Computed values

Task: estimate the r2SCAN result for HfVGe<sub>2</sub> in Imm2, orthorhombic.
Answer: cell volume 142.3 Å³ and number of formula units Z 2

Q: What does PET-MAD-S 1.6 (machine-learned potential) give for Ag<sub>5</sub>Cu<sub>4</sub> in Fmmm, orthorhombic?
A: The unit cell volume is 530.8 Å³ and the number of atoms in the cell is 36.

Q: What does r²SCAN+rVV10 give for BP<sub>2</sub> in Cmc2<sub>1</sub>, orthorhombic?
A: The volume of the conventional unit cell is 346.6 Å³ and the number of atoms in the cell is 24.

Task: estimate the MACE-MPA-0 (machine-learned potential) result for ordered In<sub>0.2</sub>Ga<sub>0.4</sub>Al<sub>0.4</sub>As<sub>0.4</sub>P<sub>0.6</sub> in Cm, monoclinic.
Answer: volume of the unit cell 457.8 Å³ and number of atoms in the cell 20